Simulation summary

We ran HISS on Al2P (space group P-3m1, No. 164) and found that its cell volume V is 99.20 Å³ and its number of formula units Z is 2.
When FePt (iron platinum) (space group R-3m, No. 166) is calculated with PBEsol, the cell volume V (hexagonal axes, 6 atoms) is 81.08 Å³ and the volume per atom is 13.51 Å³.
When Pb2IrBiO6 (space group R-3) is calculated with PBEsol, the cell volume V (hexagonal axes, 30 atoms) is 429.6 Å³.
We ran PET-OMat-S (machine-learned potential) on AgCuCl2 (space group R-3m, No. 166) and found that its cell volume V (hexagonal axes, Z = 3) is 229.5 Å³ and its volume per atom is 19.13 Å³.
When LiBaTeF (space group P4/nmm, No. 129) is calculated with r²SCAN, the cell volume V (Z = 2) is 197.7 Å³.
When C3Sn3Si2 (space group Cm, No. 8) is calculated with PBEsol, the cell volume V (Z = 2) is 265.3 Å³.
When Ce2Ir6B3 (space group P-6m2, No. 187) is calculated with PBE, the cell volume V (11 atoms) is 158.7 Å³.
When Ni6In5Sn (space group R32, No. 155) is calculated with HSE03, the cell volume V (hexagonal axes, 36 atoms) is 624.1 Å³.
When Nb2V5MnSiB4 (space group P4cc) is calculated with r²SCAN, the cell volume V (Z = 4) is 580.3 Å³.
We ran PBEsol on CsCl-type thallous bromide (space group Pm-3m, No. 221) and found that its cell volume V is 59.98 Å³ and its number of atoms in the cell is 2.
When Sc2Zn (space group Cmcm) is calculated with HSE06, the cell volume V (12 atoms) is 251.3 Å³.
We ran r²SCAN on Li3HoSb2 (space group P-3m1, No. 164) and found that its cell volume V (Z = 1) is 126.4 Å³ and its volume per atom is 21.07 Å³.
When Zr3CN (space group R3m, No. 160) is calculated with PET-OMat-S (machine-learned potential), the cell volume V (hexagonal axes, Z = 3) is 227.4 Å³ and the volume per atom is 15.16 Å³.
When MnSi4 (space group I4/mmm) is calculated with HSE12 (remark: doubtful), the cell volume V is 147.8 Å³, the number of formula units Z is 2 and the volume per atom is 14.78 Å³.
When SrAu2S2 (space group P-3m1, No. 164) is calculated with PET-OMAD-S (machine-learned potential), the cell volume V (Z = 1) is 111.3 Å³.
We ran HSE06 on HfZrPt4Ni2 (space group I4/mmm, No. 139) and found that its cell volume V is 240.7 Å³ and its number of atoms in the cell is 16.